DFT results

Crystal	Symmetry	Method	Result
Tl4HgCl6	P4/mnc, No. 128	r2SCAN+rVV10	volume of the unit cell (Z = 2) 611.4 Å³; volume per atom 27.79 Å³
γ-Ge3N4	Fd-3m	r²SCAN	volume of the unit cell (56 atoms) 556.2 Å³
Ti2PtS4Se2	Cm, No. 8	rev-vdW-DF2	volume of the unit cell (18 atoms) 358.0 Å³
RbAgOsCl6	P1	r2SCAN+rVV10	volume of the unit cell 968.4 Å³; number of formula units Z 4
HgCd3S4	R3m, No. 160	GAM	volume of the unit cell (hexagonal axes) 653.5 Å³; number of atoms in the cell 24
CaAu2Se2	P-3m1, No. 164	HSEsol	volume of the unit cell 116.5 Å³; number of atoms in the cell 5
Y2ScC	C2/c	r²SCAN	volume of the unit cell 378.5 Å³; number of atoms in the cell 16; volume per atom 23.66 Å³
PdGe2Te4	R-3m, No. 166	r²SCAN	volume of the unit cell (hexagonal axes, 21 atoms) 578.3 Å³
MoCoPd3P5	P2, No. 3	r2SCAN+rVV10	volume of the unit cell 1223 Å³; number of atoms in the cell 80
MgK2ZnF6	Fm-3m	HSE06	volume of the unit cell 528.2 Å³; number of formula units Z 4
CrMnB3	Cmcm	r²SCAN	volume of the unit cell 161.0 Å³; number of atoms in the cell 20
B2NSb	P3m1	r²SCAN	volume of the unit cell 48.30 Å³; number of formula units Z 1